Sr2VO4Cl (Pbcm), (010) surface, ending in Sr over 2 O, from the bulk band edges
functional: HSE06 hybrid DFT
surface IP: 7.02 eV